Computed values

[DFT (r2SCAN)] Nb₃Mo intermetallic (space group Fm3̄m): conventional cell volume (Z = 4) = 276.3 Å³
[DFT (LDA)] ScZrTi₂Bi₂ intermetallic (space group I4mm): conventional cell volume (Z = 2) = 248.4 Å³
[MACE-MPA-0 (machine-learned potential)] CoPd₃ intermetallic (space group I4/mmm): conventional cell volume (8 atoms) = 116.3 Å³
[DFT-PBE] rock-salt ZrN (space group Fm-3m): conventional cell volume (Z = 4) = 96.98 Å³
[PET-OMAD-S (machine-learned potential)] W₃MoO₁₂ (tungsten molybdenum oxide) (space group I4mm): conventional cell volume = 445.5 Å³, number of formula units Z = 2, volume per atom = 13.92 Å³
[HISS] Pb₂HgSTe₂ (space group Imm2): conventional cell volume = 370.2 Å³, number of formula units Z = 2
[rVV10] TaPtTe₄ (tantalum platinum telluride) (space group P2/m): conventional cell volume (6 atoms) = 171.8 Å³, volume per atom = 28.63 Å³
[DFT (r2SCAN)] CsBa₂O₆I (space group R3): conventional cell volume (hexagonal axes) = 607.1 Å³, number of atoms in the cell = 30
[r2SCAN+rVV10] CsRbO (cesium rubidium oxide) (space group R3m): conventional cell volume (hexagonal axes) = 265.0 Å³, number of atoms in the cell = 9
[DFT-PBEsol] Cd₄MgS₅ (cadmium magnesium sulfide) (space group R3m): conventional cell volume (hexagonal axes, 30 atoms) = 728.0 Å³
[DFT-PBE] tetragonal PbTiO₃ (space group P4mm): conventional cell volume = 70.00 Å³, number of atoms in the cell = 5
[DFT (r2SCAN)] Cs₂Pb₂Br₃Cl₃ (space group Fmmm): conventional cell volume = 1563 Å³, number of formula units Z = 4
[hybrid DFT (HSE06)] InAlTe₂ (indium aluminum telluride) (space group Cm): conventional cell volume (16 atoms) = 522.1 Å³
[PET-OMAD-S (machine-learned potential)] GaAl₃N₄ (gallium aluminum nitride) (space group P4̄m2): conventional cell volume = 85.72 Å³, number of atoms in the cell = 8
[HSE06+D3(BJ)] MgI2 (space group P63mc): conventional cell volume = 193.1 Å³, number of formula units Z = 2, volume per atom = 32.18 Å³
[DFT (r2SCAN)] Zr₂Ni₉Zn intermetallic (space group P4/mmm): conventional cell volume (Z = 1) = 146.5 Å³, volume per atom = 12.21 Å³